DFT results

* YSc₂P₃ in P3̄m1, trigonal: DFT (r2SCAN) E above hull 19 meV per atom, cohesive energy of the solid 5.46 eV per atom, DOS(EF) 0.10 per eV per atom, bare linear specific-heat coefficient γb 1.38 mJ/(mol K²), ρ_calc 3.73 g/cm³
* CaPtSb in Pnma, orthorhombic: DFT (r2SCAN) E above hull 0.0 meV per atom, cohesive energy of the solid 4.52 eV per atom, DOS(EF) 0.42 per eV per atom, bare linear specific-heat coefficient γb 2.94 mJ/(mol K²), ρ_calc 8.85 g/cm³, ΔEf with SOC -1.063 eV per atom
* VCo₂Cu in Fm3̄m, cubic: DFT (r2SCAN) E above hull 60 meV per atom, cohesive energy of the solid 4.52 eV per atom, DOS(EF) 0.57 per eV per atom, bare linear specific-heat coefficient γb 5.32 mJ/(mol K²), ρ_calc 8.46 g/cm³
* C14 NbFe₂: DFT (r2SCAN) E above hull 3 meV per atom, cohesive energy of the solid 5.28 eV per atom, DOS(EF) 0.88 per eV per atom, bare linear specific-heat coefficient γb 6.24 mJ/(mol K²), ρ_calc 8.25 g/cm³
* RuRh₃Ga₄ in P4/mmm, tetragonal: DFT (r2SCAN) E above hull 0.0 meV per atom, cohesive energy of the solid 4.92 eV per atom, DOS(EF) 0.21 per eV per atom, bare linear specific-heat coefficient γb 3.92 mJ/(mol K²), ρ_calc 10.61 g/cm³
* CsSbO₂ in C2/c, monoclinic: DFT (r2SCAN) S_vib(50 K) 27.2 J/(mol K), S_vib(100 K) 57.6 J/(mol K), S_vib(200 K) 102.0 J/(mol K), S_vib(298 K) 134.0 J/(mol K), S_vib(600 K) 197.6 J/(mol K), S_vib(1000 K) 247.2 J/(mol K)
* BaAg₂AlSe₄ in I222, orthorhombic: r²SCAN+rVV10 E above hull 19 meV per atom, cohesive energy of the solid 3.89 eV per atom, DOS(EF) 0.38 per eV per atom, bare linear specific-heat coefficient γb 7.12 mJ/(mol K²), ρ_calc 5.69 g/cm³
* ordered Sn₀.₁Ge₀.₅Si₀.₄ in I4̄, tetragonal: r²SCAN, harmonic, at constant volume CV(298 K) from r2SCAN harmonic phonons 21.9 J/(mol K)
* Zr₅NbPt₂ in P4̄m2, tetragonal: PBEsol+DMFT linear specific heat coefficient γ 18.048 mJ/(mol K²)
* HfTiZr₂O₂ in P1, triclinic, under 6 GPa pressure: PBEsol+DMFT linear specific heat coefficient γ 4.692 mJ/(mol K²)
* LiNbO3-type LiUO₃: r²SCAN+U CV,m at 50 K 19.0 J/(mol K), CV,m at 100 K 44.5 J/(mol K), CV,m at 200 K 82.5 J/(mol K), CV,m at 298 K 100.5 J/(mol K), CV,m at 600 K 117.5 J/(mol K), CV,m at 1000 K 122.0 J/(mol K)
* Ca2Rh4GaAs3 in P-4m2: DFT (r2SCAN) E above hull 50 meV per atom, cohesive energy of the solid 4.60 eV per atom, DOS(EF) 0.43 per eV per atom, bare linear specific-heat coefficient γb 10.2 mJ/(mol K²), ρ_calc 7.40 g/cm³